Values from experiment

Task: give the experimental result for FeV2O4 (coulsonite, Fd-3m, 56 atoms per cell).
Answer: unit cell volume 604 Å³